According to DFT-r2SCAN, Ca5Ag4Zn (P4/mmm) has an unscreened intraband plasma energy of 5.88 eV, a smallest principal Drude plasma energy ħω_p of 5.68 eV, a lowest-energy plasmon of 10.25 eV, a localized surface plasmon resonance quality factor −ε$_1$/ε$_2$ at 633 nm of 1.2, a solar energy absorption of an opaque layer of 28 % and a luminous transmittance of a 10 nm thick film of 53 %.
At the DFT-r2SCAN level, Ba2LaPd4Sn3 (P-4m2) shows an unscreened intraband plasma energy of 2.87 eV, a smallest principal Drude plasma energy ħω_p of 1.44 eV, a lowest-energy plasmon of 11.60 eV, a localized surface plasmon resonance quality factor −ε$_1$/ε$_2$ at 633 nm of 0.09, a solar energy absorption of an opaque layer of 47 % and a luminous transmittance of a 10 nm thick film of 39 %.
According to DFT-r2SCAN, FeRh2Cu (Fm-3m) has an unscreened intraband plasma energy of 3.06 eV, a lowest-energy plasmon of 8.47 eV, a localized surface plasmon resonance quality factor −ε$_1$/ε$_2$ at 633 nm of 0.19, a solar energy absorption of an opaque layer of 32 %, a luminous transmittance of a 10 nm thick film of 14 % and a mean interband ε″ (800–2500 nm) of 62.
At the DFT-r2SCAN level, AlZn$_2$Pd$_3$ (P$\bar{3}$m1) shows an unscreened intraband plasma energy of 7.82 eV, a smallest principal Drude plasma energy ħω_p of 7.65 eV, a lowest-energy plasmon of 15.51 eV, a localized surface plasmon resonance quality factor −ε$_1$/ε$_2$ at 633 nm of 1.9, a solar energy absorption of an opaque layer of 25 % and a luminous transmittance of a 10 nm thick film of 56 %.
According to DFT-r2SCAN, GaCu$_4$Ge (Cmcm) has an unscreened intraband plasma energy of 6.98 eV, a smallest principal Drude plasma energy ħω_p of 5.88 eV, a lowest-energy plasmon of 16.01 eV, a localized surface plasmon resonance quality factor −ε$_1$/ε$_2$ at 633 nm of 1.0, a solar energy absorption of an opaque layer of 23 % and a luminous transmittance of a 10 nm thick film of 27 %.
According to DFT-r2SCAN, SrMgPd5P2 (P4/mmm) has an unscreened intraband plasma energy of 3.45 eV, a smallest principal Drude plasma energy ħω_p of 3.30 eV, a lowest-energy plasmon of 13.69 eV, a localized surface plasmon resonance quality factor −ε$_1$/ε$_2$ at 633 nm of 0.42, a solar energy absorption of an opaque layer of 39 % and a luminous transmittance of a 10 nm thick film of 26 %.
At the DFT-r2SCAN level, Cu$_8$BaAs$_4$ (I4/m) shows an unscreened intraband plasma energy of 3.29 eV, a smallest principal Drude plasma energy ħω_p of 2.47 eV, a solar energy absorption of an opaque layer of 53 %, a luminous transmittance of a 10 nm thick film of 29 % and a mean interband ε″ (800–2500 nm) of 14.
At the DFT-r2SCAN level, Y2NiPt3In2 (P3m1) shows an unscreened intraband plasma energy of 4.47 eV, a smallest principal Drude plasma energy ħω_p of 3.69 eV, a lowest-energy plasmon of 12.51 eV, a localized surface plasmon resonance quality factor −ε$_1$/ε$_2$ at 633 nm of 0.49, a solar energy absorption of an opaque layer of 39 % and a luminous transmittance of a 10 nm thick film of 35 %.
At the DFT-r2SCAN level, Ru$_3$TiZr$_2$ (P4/mmm) shows an unscreened intraband plasma energy of 4.59 eV, a smallest principal Drude plasma energy ħω_p of 4.47 eV, a lowest-energy plasmon of 11.83 eV, a solar energy absorption of an opaque layer of 44 %, a luminous transmittance of a 10 nm thick film of 16 % and a hyperbolic bandwidth of 0.00 eV.
According to DFT-r2SCAN, SnAg$_4$Sb (P4mm) has an unscreened intraband plasma energy of 6.02 eV, a smallest principal Drude plasma energy ħω_p of 5.08 eV, a lowest-energy plasmon of 11.54 eV, a localized surface plasmon resonance quality factor −ε$_1$/ε$_2$ at 633 nm of 0.25, a solar energy absorption of an opaque layer of 30 % and a luminous transmittance of a 10 nm thick film of 21 %.
At the DFT-r2SCAN level, DyRh2Ge2 (I4/mmm) shows an unscreened intraband plasma energy of 4.17 eV, a smallest principal Drude plasma energy ħω_p of 3.47 eV, a lowest-energy plasmon of 15.35 eV, a localized surface plasmon resonance quality factor −ε$_1$/ε$_2$ at 633 nm of 0.04, a solar energy absorption of an opaque layer of 44 % and a luminous transmittance of a 10 nm thick film of 30 %.
At the DFT-r2SCAN level, Ca3NiSn4 (Pmmn) shows an unscreened intraband plasma energy of 2.95 eV, a smallest principal Drude plasma energy ħω_p of 2.58 eV, a lowest-energy plasmon of 12.62 eV, a solar energy absorption of an opaque layer of 45 %, a luminous transmittance of a 10 nm thick film of 27 % and a hyperbolic bandwidth of 0.00 eV.